First-principles data

When La5B3O13 [P63/m] is calculated with r²SCAN, the energy above hull is 108 meV/atom, the cohesive energy is 6.76 eV/atom, the states at Fermi level is 0.51 per eV per atom, the unenhanced Sommerfeld coefficient is 25.4 mJ/(mol K²) and the density is 5.80 g/cm³.

We ran r²SCAN on HfPd5Al4 [P4/mmm, No. 123] and found that its energy above hull is 50 meV/atom, its cohesive energy is 4.96 eV/atom, its states at Fermi level is 0.42 per eV per atom, its unenhanced Sommerfeld coefficient is 10.0 mJ/(mol K²), its density is 9.11 g/cm³ and its formation energy with spin-orbit coupling is -0.837 eV/atom.

We ran r²SCAN on La12Co6Al [Im-3] and found that its energy above hull is 71 meV/atom, its cohesive energy is 4.20 eV/atom, its states at Fermi level is 0.82 per eV per atom, its unenhanced Sommerfeld coefficient is 36.9 mJ/(mol K²) and its density is 6.49 g/cm³.

When MoZn6 [Fm-3m, No. 225] is calculated with r²SCAN, the energy above hull is 4 meV/atom, the cohesive energy is 2.11 eV/atom, the states at Fermi level is 0.40 per eV per atom, the unenhanced Sommerfeld coefficient is 6.58 mJ/(mol K²) and the density is 7.33 g/cm³.

We ran r²SCAN on Sc2Ni3Ru [P63/mmc] and found that its energy above hull is 5 meV/atom, its cohesive energy is 5.18 eV/atom, its states at Fermi level is 1.08 per eV per atom, its unenhanced Sommerfeld coefficient is 15.24 mJ/(mol K²) and its density is 7.21 g/cm³.

When GaTi3VSe8 [R3m] is calculated with r²SCAN, the energy above hull is 0.0 meV/atom, the cohesive energy is 4.39 eV/atom, the states at Fermi level is 0.19 per eV per atom, the unenhanced Sommerfeld coefficient is 5.9 mJ/(mol K²) and the density is 5.23 g/cm³.

We ran r2SCAN+U on BaV4F12 [I4/mmm] and found that its energy above hull is 35 meV/atom, its states at Fermi level is 0.24 per eV per atom, its unenhanced Sommerfeld coefficient is 9.7 mJ/(mol K²) and its density is 3.65 g/cm³.

We ran r²SCAN on Rh5Ga4Ge [P4/mmm, No. 123] and found that its energy above hull is 63 meV/atom, its cohesive energy is 4.87 eV/atom, its states at Fermi level is 0.36 per eV per atom, its unenhanced Sommerfeld coefficient is 8.5 mJ/(mol K²) and its density is 10.51 g/cm³.

We ran r²SCAN on ordered TaW0.2Mo0.8 [P4/mmm, No. 123] and found that its energy above hull is 6 meV/atom, its cohesive energy is 7.20 eV/atom, its states at Fermi level is 0.64 per eV per atom, its unenhanced Sommerfeld coefficient is 3.02 mJ/(mol K²), its density is 14.67 g/cm³ and its formation energy with spin-orbit coupling is -0.182 eV/atom.

We ran r²SCAN on CaY2ZrAs4 [P2/m, No. 10] and found that its energy above hull is 47 meV/atom, its cohesive energy is 5.00 eV/atom, its states at Fermi level is 0.12 per eV per atom, its unenhanced Sommerfeld coefficient is 2.24 mJ/(mol K²) and its density is 5.33 g/cm³.

When Ba5Pt2GaO11 [Pnma, No. 62] is calculated with r²SCAN, the energy above hull is 1 meV/atom, the cohesive energy is 5.08 eV/atom, the states at Fermi level is 0.37 per eV per atom, the unenhanced Sommerfeld coefficient is 16.3 mJ/(mol K²), the density is 7.10 g/cm³ and the formation energy with spin-orbit coupling is -2.166 eV/atom.

We ran r²SCAN on Fe4InSb12 [Im-3, No. 204] and found that its energy above hull is 78 meV/atom, its cohesive energy is 2.99 eV/atom, its states at Fermi level is 0.21 per eV per atom, its unenhanced Sommerfeld coefficient is 8.3 mJ/(mol K²), its density is 7.56 g/cm³ and its formation energy with spin-orbit coupling is 0.052 eV/atom.

When MgGaAl3 [P2_1/m, No. 11] is calculated with r²SCAN, the energy above hull is 112 meV/atom, the cohesive energy is 3.02 eV/atom, the states at Fermi level is 0.35 per eV per atom, the unenhanced Sommerfeld coefficient is 4.10 mJ/(mol K²) and the density is 3.21 g/cm³.

When ScPtP [P-62m, No. 189] is calculated with r²SCAN, the energy above hull is 21 meV/atom, the cohesive energy is 5.70 eV/atom, the states at Fermi level is 0.13 per eV per atom, the unenhanced Sommerfeld coefficient is 0.93 mJ/(mol K²), the density is 9.44 g/cm³ and the formation energy with spin-orbit coupling is -1.315 eV/atom.

When Y3AgIn [Cmcm, No. 63] is calculated with r²SCAN, the energy above hull is 42 meV/atom, the cohesive energy is 3.91 eV/atom, the states at Fermi level is 0.58 per eV per atom, the unenhanced Sommerfeld coefficient is 6.90 mJ/(mol K²) and the density is 6.00 g/cm³.

We ran r²SCAN on Mn3Pd7 [C2/m, No. 12] and found that its energy above hull is 8 meV/atom, its cohesive energy is 4.25 eV/atom, its states at Fermi level is 0.51 per eV per atom, its unenhanced Sommerfeld coefficient is 12.1 mJ/(mol K²) and its density is 10.17 g/cm³.